[HSE06] zinc-blende ZnS [F-43m, No. 216], Na_{Zn}-Ag_{Zn}: net magnetic moment of the defect with charge 0 = 0 μ_B, net magnetic moment of the defect with charge -1 = 1 μ_B, net magnetic moment of the defect with charge -2 = 0 μ_B
[WC] LaYGa2Si2 [P-3m1, No. 164], at the lattice parameters of LaYGa2Al2: mean density of states in a window of roughly ±0.2 eV centred on EF = 0.341 states/eV per atom
[r2SCAN] Hf2ZrFeCu2Al3 [Amm2, No. 38]: modulus of elasticity in shear = 65.6 GPa, modulus of elasticity in tension = 169 GPa, Poisson's ratio (μ) = 0.29, ρ_calc = 8.14 g cm⁻³, K = 133 GPa, universal anisotropy index A^U = 0.74
[r2SCAN] Ti2Rh5Ga [Pbam, No. 55]: calculated electronic band gap = 0.00 eV